With DFT (r2SCAN), we obtain for Sc₃PdPt₂In₃ in P-62m a distance to the convex hull of 0.0 meV/atom, a cohesive energy (E_coh) of 4.84 eV/atom, a total DOS at the Fermi energy of 0.64 per eV per atom, a Sommerfeld constant without mass enhancement of 13.50 mJ/(mol K²), a D_calc of 9.34 g/cc and an E_form (SOC) of -0.981 eV/atom.
With DFT (r2SCAN), we obtain for La₆ScZn₂ in C2/m a distance to the convex hull of 38 meV/atom, a cohesive energy (E_coh) of 3.53 eV/atom, a total DOS at the Fermi energy of 1.09 per eV per atom, a Sommerfeld constant without mass enhancement of 23.22 mJ/(mol K²) and a D_calc of 6.07 g/cc.
Calculations on Y6InP2Se3 in C2/m with DFT (r2SCAN) yield a distance to the convex hull of 57 meV/atom, a cohesive energy (E_coh) of 5.21 eV/atom, a total DOS at the Fermi energy of 0.30 per eV per atom, a Sommerfeld constant without mass enhancement of 8.4 mJ/(mol K²) and a D_calc of 5.31 g/cc.
Calculations on Cu₁₂Zn₃Ga in P4/mmm with DFT (r2SCAN) yield a distance to the convex hull of 4 meV/atom, a cohesive energy (E_coh) of 3.45 eV/atom, a total DOS at the Fermi energy of 0.26 per eV per atom, a Sommerfeld constant without mass enhancement of 9.8 mJ/(mol K²) and a D_calc of 8.92 g/cc.
With DFT (r2SCAN), we obtain for Cs₄TlPb₃F₁₂ in Im-3m a distance to the convex hull of 43 meV/atom, a cohesive energy (E_coh) of 3.79 eV/atom, a total DOS at the Fermi energy of 0.17 per eV per atom, a Sommerfeld constant without mass enhancement of 7.8 mJ/(mol K²), a D_calc of 5.94 g/cc and an E_form (SOC) of -2.539 eV/atom.
Calculations on Mg₂NiP in Amm2 with DFT (r2SCAN) yield a distance to the convex hull of 125 meV/atom, a cohesive energy (E_coh) of 3.33 eV/atom, a total DOS at the Fermi energy of 0.40 per eV per atom, a Sommerfeld constant without mass enhancement of 3.76 mJ/(mol K²) and a D_calc of 3.56 g/cc.
Calculations on Cu₂AlTe₃ in Cc with r2SCAN+rVV10 yield a distance to the convex hull of 6 meV/atom, a cohesive energy (E_coh) of 3.54 eV/atom, a total DOS at the Fermi energy of 0.43 per eV per atom, a Sommerfeld constant without mass enhancement of 6.06 mJ/(mol K²), a D_calc of 5.67 g/cc and an E_form (SOC) of -0.276 eV/atom.
With DFT (r2SCAN), we obtain for ScTi₂Zn₃ in P4/mmm a distance to the convex hull of 30 meV/atom, a cohesive energy (E_coh) of 3.25 eV/atom, a total DOS at the Fermi energy of 0.42 per eV per atom, a Sommerfeld constant without mass enhancement of 5.94 mJ/(mol K²) and a D_calc of 5.70 g/cc.
Calculations on Tm₄Ni₁₃C₄ in Cmmm with DFT (r2SCAN) yield a distance to the convex hull of 0.0 meV/atom, a total DOS at the Fermi energy of 0.47 per eV per atom, a Sommerfeld constant without mass enhancement of 23.1 mJ/(mol K²) and a D_calc of 9.50 g/cc.
With DFT (r2SCAN), we obtain for MgMn₃Fe₃P₄ in P-6m2 a distance to the convex hull of 65 meV/atom, a cohesive energy (E_coh) of 4.05 eV/atom, a total DOS at the Fermi energy of 0.29 per eV per atom, a Sommerfeld constant without mass enhancement of 7.5 mJ/(mol K²) and a D_calc of 5.94 g/cc.
Calculations on HgBiSb in P2₁/m with r2SCAN+rVV10 yield a distance to the convex hull of 109 meV/atom, a cohesive energy (E_coh) of 1.93 eV/atom, a total DOS at the Fermi energy of 0.19 per eV per atom, a Sommerfeld constant without mass enhancement of 1.35 mJ/(mol K²), a D_calc of 8.71 g/cc and an E_form (SOC) of 0.126 eV/atom.
Calculations on CaYGa₂ in Amm2 with DFT (r2SCAN) yield a distance to the convex hull of 23 meV/atom, a cohesive energy (E_coh) of 3.60 eV/atom, a total DOS at the Fermi energy of 0.42 per eV per atom, a Sommerfeld constant without mass enhancement of 3.96 mJ/(mol K²) and a D_calc of 4.48 g/cc.
Calculations on U2VS6 in P21/c with DFT (r2SCAN) yield a distance to the convex hull of 48 meV/atom, a cohesive energy (E_coh) of 5.24 eV/atom, a total DOS at the Fermi energy of 0.48 per eV per atom, a Sommerfeld constant without mass enhancement of 10.08 mJ/(mol K²), a D_calc of 6.48 g/cc and an E_form (SOC) of -1.540 eV/atom.
Calculations on La3Mg2Pd2Si4 in Immm with DFT (r2SCAN) yield a distance to the convex hull of 18 meV/atom, a cohesive energy (E_coh) of 4.65 eV/atom, a total DOS at the Fermi energy of 0.43 per eV per atom, a Sommerfeld constant without mass enhancement of 11.2 mJ/(mol K²) and a D_calc of 5.41 g/cc.
Calculations on Y₃PtAg₂In₃ in P-62m with DFT (r2SCAN) yield a distance to the convex hull of 28 meV/atom, a cohesive energy (E_coh) of 4.14 eV/atom, a total DOS at the Fermi energy of 0.52 per eV per atom, a Sommerfeld constant without mass enhancement of 11.07 mJ/(mol K²), a D_calc of 8.30 g/cc and an E_form (SOC) of -0.696 eV/atom.
Calculations on CaHf₂Ir₂ in I4/mmm with DFT (r2SCAN) yield a distance to the convex hull of 9 meV/atom, a cohesive energy (E_coh) of 6.64 eV/atom, a total DOS at the Fermi energy of 0.66 per eV per atom, a Sommerfeld constant without mass enhancement of 7.80 mJ/(mol K²), a D_calc of 11.83 g/cc and an E_form (SOC) of -0.836 eV/atom.
Calculations on Ca₅Sn₂ in Cccm with DFT (r2SCAN) yield a distance to the convex hull of 50 meV/atom, a cohesive energy (E_coh) of 3.03 eV/atom, a total DOS at the Fermi energy of 0.17 per eV per atom, a Sommerfeld constant without mass enhancement of 2.87 mJ/(mol K²), a D_calc of 3.19 g/cc and an E_form (SOC) of -0.607 eV/atom.
Calculations on Ba₃SrIn in Pmma with DFT (r2SCAN) yield a distance to the convex hull of 31 meV/atom, a cohesive energy (E_coh) of 2.32 eV/atom, a total DOS at the Fermi energy of 0.59 per eV per atom, a Sommerfeld constant without mass enhancement of 6.95 mJ/(mol K²) and a D_calc of 3.83 g/cc.
Calculations on CaNi₁₂P₆ in R-3m with DFT (r2SCAN) yield a distance to the convex hull of 98 meV/atom, a cohesive energy (E_coh) of 4.64 eV/atom, a total DOS at the Fermi energy of 0.61 per eV per atom, a Sommerfeld constant without mass enhancement of 27.4 mJ/(mol K²) and a D_calc of 6.48 g/cc.
Calculations on Hf₂RuPt₅ in Pbam with DFT (r2SCAN) yield a distance to the convex hull of 7 meV/atom, a cohesive energy (E_coh) of 6.95 eV/atom, a total DOS at the Fermi energy of 0.56 per eV per atom, a Sommerfeld constant without mass enhancement of 10.56 mJ/(mol K²), a D_calc of 18.78 g/cc and an E_form (SOC) of -1.005 eV/atom.
Calculations on Na₃CuSb₃ in C2/m with r2SCAN+rVV10 yield a distance to the convex hull of 28 meV/atom, a cohesive energy (E_coh) of 2.62 eV/atom, a total DOS at the Fermi energy of 0.23 per eV per atom, a Sommerfeld constant without mass enhancement of 3.85 mJ/(mol K²), a D_calc of 4.63 g/cc and an E_form (SOC) of -0.348 eV/atom.
With DFT (r2SCAN), we obtain for Zr₄IrSi in P4/mcc a distance to the convex hull of 76 meV/atom, a cohesive energy (E_coh) of 6.48 eV/atom, a total DOS at the Fermi energy of 1.07 per eV per atom, a Sommerfeld constant without mass enhancement of 15.18 mJ/(mol K²), a D_calc of 8.14 g/cc and an E_form (SOC) of -0.727 eV/atom.
With r2SCAN+rVV10, we obtain for Y8Te4Se3S in R-3m a distance to the convex hull of 39 meV/atom, a cohesive energy (E_coh) of 5.34 eV/atom, a total DOS at the Fermi energy of 0.32 per eV per atom, a Sommerfeld constant without mass enhancement of 12.0 mJ/(mol K²), a D_calc of 5.96 g/cc and an E_form (SOC) of -1.838 eV/atom.
Calculations on AgAu7Ga3 in C2/m with DFT (r2SCAN) yield a distance to the convex hull of 90 meV/atom, a cohesive energy (E_coh) of 3.27 eV/atom, a total DOS at the Fermi energy of 0.30 per eV per atom, a Sommerfeld constant without mass enhancement of 7.8 mJ/(mol K²), a D_calc of 13.78 g/cc and an E_form (SOC) of -0.060 eV/atom.